crystal & space group & method & result \\
\hline
Se$_3$TeZr$_4$ & Pmm2 & HSE06 & unit-cell volume 164.9 Å³; number of formula units Z 1; volume per atom 20.61 Å³ \\
Ga$_5$SiTe$_4$ & I4/m & HSE06 & unit cell volume 519.6 Å³; number of formula units Z 2; volume per atom 25.98 Å³ \\
Co$_3$FeNi$_3$ & R3m & r2SCAN & volume of the unit cell (hexagonal axes, Z = 3) 227.1 Å³; volume per atom 10.81 Å³ \\
AgCuTiW & P4mm & MACE-MPA-0 (machine-learned potential) & unit-cell volume (4 atoms) 62.35 Å³ \\
CSi$_7$ & Cm & GFN1-xTB (tight binding) & cell volume V (16 atoms) 304.2 Å³; volume per atom 19.01 Å³ \\
In$_4$P$_3$Sb & P-43m & GFN1-xTB (tight binding) & unit cell volume 225.8 Å³; number of formula units Z 1; volume per atom 28.22 Å³ \\
2H-AgGaO2 & P63/mmc & PBE & volume of the conventional unit cell 99.84 Å³; number of formula units Z 2 \\
Pt5SiSb & P4/mmm & r2SCAN & unit-cell volume (Z = 1) 112.9 Å³ \\